Computed values

Crystal; Symmetry; Functional; Result
Hf5CoZn4; P4/mmm; LDA; volume of the unit cell (Z = 1) 162.9 Å³
dhcp palladium; -; PET-MAD-S 1.6 (machine-learned potential); "unit cell volume (4 atoms) 59.78 Å³; volume per atom 14.94 Å³"